Calculated properties

[r²SCAN] Al2Te4O11 in P21/c: total spin moment per formula unit = 0.00 μB
[r²SCAN+U] LiFe2CrRh2O8 in P43212: total spin moment per formula unit = 7.0 μB
[r²SCAN+rVV10] rhombohedral MnSrF₆ in R3̄m, no. 166 (remark: other calculations of this phase find no net moment): total spin moment per formula unit = 3.00 μB
[r²SCAN] zircon-type scandium arsenate in I4₁/amd, no. 141: total spin moment per formula unit = 0.00 μB
[r²SCAN] Sc3As2Se in Immm: total spin moment per formula unit = 0.00 μB
[PBEsol+U] orthorhombic VMg₃O₄ in Cmmm, no. 65 (remark: not the ground state): total spin moment per formula unit = 3.00 μB
[r²SCAN+rVV10] orthorhombic Ni₂Li₂KN₂ in Cmmm, no. 65: total spin moment per formula unit = 0.00 μB
[r²SCAN] tetragonal Ni₄Co₄Fe₄Y in I4/mmm, no. 139: total spin moment per formula unit = 20.38 μB
[r²SCAN] Tb2Rh3In in R-3m (remark: 4f moments left out): total spin moment per formula unit = 0.00 μB
[r²SCAN] SrWN3 in C2/m: total spin moment per formula unit = 0.00 μB
[r²SCAN+rVV10] rhombohedral Ni₄SrO₈ in R3̄m, no. 166 (remark: other calculations of this phase find no net moment): total spin moment per formula unit = 1.90 μB
[r²SCAN+rVV10] trigonal PtSbSe₂S₂ in P3m1, no. 156: total spin moment per formula unit = 0.00 μB
[r²SCAN] hexagonal NbBaS₃ in P6₃/mmc, no. 194: total spin moment per formula unit = 0.00 μB
[GGA-PBEsol] rhombohedral Mn₃Ge in R3̄m, no. 166 (remark: another spin order may be lower): total spin moment per formula unit = 4.99 μB
[r²SCAN] monoclinic Bi₃LiO₈ in P2₁/c, no. 14: total spin moment per formula unit = 0.00 μB
[r²SCAN+rVV10] tetragonal Be₆Te₄I₃Br in I4̄2d, no. 122: total spin moment per formula unit = 0.00 μB
[r²SCAN] tetragonal Be₄GeN₄ in P4₂/nmc, no. 137: total spin moment per formula unit = 0.00 μB
[r²SCAN+rVV10] orthorhombic AlLa₂Te in Cmcm, no. 63 (remark: the magnetic order is undecided): total spin moment per formula unit = 0.22 μB
[r²SCAN] tetragonal Al₄FeMn₃ in P4/mmm, no. 123: total spin moment per formula unit = 0.59 μB
[r²SCAN] orthorhombic SrScO₄B in Pnma, no. 62: total spin moment per formula unit = 0.00 μB
[GGA-PBE] cubic MnLa₂I in Fd3̄m, no. 227: total spin moment per formula unit = 2.6 μB
[GGA-PBE] VNbO4 in Cmmm (remark: other calculations of this phase find no net moment): total spin moment per formula unit = 1.90 μB
[r²SCAN] monoclinic thulium disulfide (TmS₂) in P2₁/c, no. 14 (remark: 4f moments left out): total spin moment per formula unit = 0.00 μB
[r²SCAN] ScTa4N5 in R-3m: total spin moment per formula unit = 0.00 μB